According to GGA-PBEsol, tetragonal CaCo2Si2 (I4/mmm) has a phonon contribution to the resistivity at room temperature along the best-conducting axis of 8.68 μΩ cm, a maximum-to-minimum directional resistivity ratio of 1.63, a Ziman resistivity ρ_e-ph at T = 77 K of 1.11 μΩ cm, a phonon-limited TCR at room temperature of 0.40 % per K, a Drude scattering time τ at room temperature of 25.0 fs and a ħω_p (PBEsol) of 4.09 eV.
According to r²SCAN, tetragonal Nb3Au2 (I4/mmm) has a phonon contribution to the resistivity at room temperature along the best-conducting axis of 25.63 μΩ cm.